We ran r²SCAN on CrMn₃N [Pmn2₁, No. 31] and found that its resistivity times mean free path along worst axis is 27.3 ×10⁻¹⁶ Ω m² and its spin polarisation of current is 16 %. When ZrCu₂Ga [Fm3̄m, No. 225] (-0.75% [111] uniaxial strain) is calculated with GGA-PBEsol, the lowest optical phonon at the zone centre (negative if imaginary) is 139.6 cm⁻¹. When a (011) slab of Ba₃MgGeN₄ [Pnna, No. 52] (terminated by a half-occupied layer of MgN₂ over Ba, from the bulk band edges) is calculated with HSE, the surface electron affinity is 0.57 eV. When Ir₂Te₅ [Pnnm, No. 58] is calculated with Meep, on r²SCAN+rVV10, the wire-grid extinction ratio at 365 nm is 37.6 dB and the wire-grid transmittance at 365 nm is 64 %. We ran DD-RSH-CAM with spin-orbit coupling on rubidium tetrafluoroaluminate (RbAlF₄) [P4/mbm, No. 127] and found that its calculated band gap is 14.10 eV. When Ti₆ZnSn [Pm3̄, No. 200] is calculated with r²SCAN, the magnetic moment is 0.00 μB/atom. When a (010) slab of BaMn(PO₄)F₂ [P2₁/c, No. 14] (terminated by O over Ba) is calculated with r²SCAN+U, the outer atoms move out from slab middle (O) is -0.05 Å. When Sb2SiTe4 [R-3m] is calculated with HSE06 + SOC, the undoped conductivity over relaxation time (a, 600 K) is 0.99 ×10¹⁸ per Ω m s, the undoped conductivity over relaxation time (a, 900 K) is 3.9 ×10¹⁸ per Ω m s, the undoped conductivity over relaxation time (c, 300 K) is 0.0079 ×10¹⁸ per Ω m s, the undoped conductivity over relaxation time (c, 600 K) is 0.26 ×10¹⁸ per Ω m s and the undoped conductivity over relaxation time (c, 900 K) is 1.5 ×10¹⁸ per Ω m s. When Ag(111) on Mo-ended SrMoO3(001) (cubic perovskite structure) is calculated with r²SCAN+rVV10, the work of separation is 1.31 J/m², the work of adhesion (at most twice the metal's surface energy) is 1.31 J/m², the contact angle is 87 degrees and the spacing is 2.73 Å. When C₆H₁₀CuN₈O₆ [P1̄, No. 2] is calculated with r²SCAN+rVV10, the site moments (Cu) is 0.64 μB. We ran LDA on LaNiBi₂ [P4/nmm, No. 129] and found that its calculated band gap is 0.00 eV. We ran r²SCAN on TiRhAl [P6̄2m, No. 189] and found that its wavelength (dip in reflectance) is 630 nm and its reflectance (dip in reflectance) is 53 %.